First-principles data

When CuH10C10P2O2I [C2] is calculated with r2SCAN (remark: signs depend on the cell's orientation), the nonlinear optical coefficient d16 is -4.22 pm/V, the nonlinear optical coefficient d23 is -2.37 pm/V, the nonlinear optical coefficient d14 is 1.51 pm/V and the nonlinear optical coefficient d22 is -0.77 pm/V.